DFT results

crystal; space group; functional; result
Ga2AlAs3; Imm2; HSEsol; "unit cell volume 268.6 Å³; number of atoms in the cell 12"
La3In4Ge; I4/mcm; DFT-PBE; unit cell volume (32 atoms) 922.2 Å³
Ba4Ge3S9Cl2; P63; DFT-r2SCAN; cell volume (Z = 2) 1031 Å³
CdZnTe2; P3m1; PW91; "volume of the unit cell 133.9 Å³; number of atoms in the cell 4; volume per atom 33.47 Å³"
Cu2FeO2F; P-3m1; PBE+U; "volume of the conventional unit cell (12 atoms) 130.4 Å³; volume per atom 10.87 Å³"
rubidium silver bismuth chloride; Fm-3m; r²SCAN+rVV10; "conventional cell volume 1210 Å³; number of atoms in the cell 40"
Co3Ga2Ge2; Immm; PET-OMat-S (machine-learned potential); volume of the conventional unit cell (14 atoms) 187.7 Å³
ZrS2Br2; P-1; r²SCAN+D3(BJ); "unit cell volume 263.7 Å³; number of formula units Z 2"
NaGeP; R3m; vdW-DF; "volume of the conventional unit cell (hexagonal axes) 211.5 Å³; number of atoms in the cell 9"
TaNb5W4Mo4; Amm2; DFT-r2SCAN; "unit cell volume 464.9 Å³; number of formula units Z 2"
BaSi2; P6/mmm; DFT-r2SCAN; "cell volume 75.54 Å³; number of atoms in the cell 3"
NaAcTe2; R-3m; DFT-HSE06; "conventional cell volume (hexagonal axes) 443.8 Å³; number of formula units Z 3; volume per atom 36.98 Å³"
TaGa4; Im-3m; DFT-r2SCAN; "unit cell volume 217.2 Å³; number of formula units Z 2"
AlTiO3; P-1; DFT-r2SCAN; "unit-cell volume 95.30 Å³; number of formula units Z 2"
TiRh5; Cmmm; DFT-r2SCAN; "cell volume 166.8 Å³; number of formula units Z 2"
zinc-blende AlP; F-43m; DFT-PBEsol; unit cell volume (Z = 4) 163.4 Å³
LaCu6Zn6; Immm; DFT-r2SCAN; conventional cell volume (Z = 2) 376.2 Å³
L10 MnNi; P4/mmm; DFT (LDA); "volume of the unit cell 22.62 Å³; number of formula units Z 1"
rock-salt tin monoselenide; -; rev-vdW-DF2; "unit cell volume 218.6 Å³; number of atoms in the cell 8"
HfNb2O6; P42/mnm; DFT-r2SCAN; "conventional cell volume 218.0 Å³; number of atoms in the cell 18; volume per atom 12.11 Å³"
Nb4N5; I4/m; PET-MAD-S 1.6 (machine-learned potential); "conventional cell volume 202.0 Å³; number of formula units Z 2"
KHgSbSe3; P21/c; r²SCAN+rVV10; cell volume (Z = 4) 709.2 Å³
HfTiN2; P4/nmm; DFT-PBEsol; "volume of the conventional unit cell (8 atoms) 83.92 Å³; volume per atom 10.49 Å³"
Sn4SO7; R3; SG4; "unit cell volume (hexagonal axes) 434.7 Å³; number of formula units Z 3"